Computed values

Task: estimate the r2SCAN+U result for NiSbO4 [Imma].
Answer: magnetic moment per formula unit 1.00 μB

Q: What does DFT-PBE give for SrBeF4 [P4/nbm]?
A: The total spin moment is 0.00 μB per formula unit.

Task: estimate the DFT-r2SCAN result for LaRu3Ge2 [P6/mmm].
Answer: total magnetic moment 0.00 μB per formula unit

Task: estimate the DFT-r2SCAN result for Pb2MgTeO6 [R3].
Answer: magnetic moment 0.00 μB per formula unit